When Tl3Sc3PaSe8 (space group R-3m) is calculated with r2SCAN+rVV10, the unit cell volume (hexagonal axes, Z = 3) is 1256 Å³.